Computed values

At the r2SCAN+rVV10 level, monolayer WSe2 on Cu(111) shows a unrelaxed work of separation of 0.802 J/m², a spacing of 2.552 Å, a work function of the contact of 4.932 eV and a change of vacuum level on adding the sheet of -0.810 eV.
According to r2SCAN+rVV10, MgGaAlTe3Se (space group P1) has a vibrational free energy (50 K) of 29 meV/atom, a vibrational free energy (100 K) of 23 meV/atom, a vibrational free energy (200 K) of 0.0 meV/atom, a vibrational free energy (298 K) of -33 meV/atom, a vibrational free energy (600 K) of -180 meV/atom and a vibrational free energy (1000 K) of -433 meV/atom.
At the r2SCAN meta-GGA level, Ru5Pt7 (space group Cm) shows a states at Fermi level with spin-orbit coupling of 0.90 per eV per atom and a cohesive energy with spin-orbit coupling of 5.56 eV/atom.
At the r2SCAN meta-GGA level, Hf2GeAs (space group R-3m) shows a states at Fermi level with spin-orbit coupling of 0.39 per eV per atom.